Computed values

| crystal | space group | theory | indium electric field gradient (V_zz) [×10²¹ V/m²] | η of the EFG at In | magnitude of the In quadrupole coupling constant [MHz] | highest In NQR frequency [MHz] |
|---|---|---|---|---|---|---|
| orthorhombic barium holmium indium selenide (Ba2HoInSe5) | Cmc21, orthorhombic | r2SCAN+rVV10 | 10.2 | 0.84 | 190 | 29.7 |